Computed values

Compound, Space group, Method, Remark, Result
Rb₅AsSe₄, P2₁, HSE06+D3, -, magnetic moment per formula unit 0.00 μB
Mn2Zn2OF6, Fd-3m, r²SCAN, -, magnetic moment per formula unit 0.00 μB
VCrIr₃Ni₃, P6̄m2, mBEEF, another spin order may be lower, magnetic moment 3.47 μB per formula unit
Co3AgCu2, Pm, r2SCAN+rVV10, another spin order may be lower, net magnetic moment 5.59 μB/formula unit
DyMnSi, P4/nmm, r²SCAN, 4f moments left out, magnetic moment 0.00 μB/formula unit
Bi4Ti3O12, Pc, r2SCAN+U, -, total magnetic moment per formula unit 0.00 μB
Ba₄Zr₃O₈Se₂, I4/mmm, r²SCAN, -, magnetic moment 0.00 μB/formula unit
Mg₇ZnV₈O₁₆, P1̄, HSE06, -, net magnetic moment 0.00 μB per formula unit
Mn₄Au, I4/mmm, r²SCAN, -, magnetic moment 0.00 μB/formula unit
BiMn2O5, Pbam, r2SCAN+D3, in its own antiferromagnetic order, total magnetic moment per formula unit 0.00 μB
Li2HgAl, P4/mmm, PBEsol, -, total magnetization per formula unit 0.00 μ_B
NaSO₂, P2/c, r2SCAN+rVV10, -, magnetic moment 0.00 μB/formula unit
Fe5Co2Pt, I-4m2, MN15-L, "doubtful: the cells may differ in a second way, such as a distortion that only some of them made, so their differences needn't come from the stated change; another spin order may be lower", total magnetization 18.65 μB per formula unit
SnTa₂O₆, C2, r²SCAN, -, total spin moment per formula unit 0.00 μB
YTe2, P4/nmm, PBEsol, -, magnetic moment 0.00 μB/formula unit
ScMn₃Si₂, P6/mmm, r²SCAN, -, magnetic moment per formula unit 0.00 μB
CuHgTeI, Pmma, HSE06+D3, -, total magnetic moment per formula unit 0.00 μB
K₄CdBi₂, R3̄m, r2SCAN+rVV10, -, net moment per formula unit 0.00 μB
CuRuO4, Pnc2, r²SCAN, -, magnetic moment 0.00 μB/formula unit
Cu2Co2TeO6, C2/m, OFR2, another spin order may be lower, total magnetization 6.00 μB per formula unit
B3 CaS, -, vdW-DF3-opt2, -, total magnetization per formula unit 0.00 μ_B
Sc₂Se₃, R3m, r²SCAN, -, magnetic moment per formula unit 0.00 μB
NaNiTi₂O₆, C222, PBE+U, another spin order may be lower, magnetic moment per formula unit 3.0 μB
Ru₂WO₆, P2/c, r²SCAN, -, total magnetic moment 0.00 μB/formula unit
Cu₂AlBSe₄, I4̄2m, HSE06, -, net moment 0.00 μB/formula unit
Fe2Ni9Cu, P4/mmm, PBEsol, -, net moment per formula unit 10.98 μB
IrP₂O₅, P1̄, r²SCAN, -, magnetic moment per formula unit 0.00 μB
Ti₄ZnBi₂, I4/mcm, r2SCAN+rVV10, -, magnetic moment 4.88 μB/formula unit
CoCrN₂, I4̄2d, r2SCANh, -, total spin moment 1.0 μB/formula unit
CdMnTe₂, Cm, mBJ, -, total magnetization per formula unit 0.00 μ_B
La₅Cu₅O₁₃, P4/m, r2SCAN+U, -, total magnetic moment 0.00 μB per formula unit
Tl₃MgNi₂F₉, P3̄m1, r2SCAN+U, -, total magnetization per formula unit 0.00 μ_B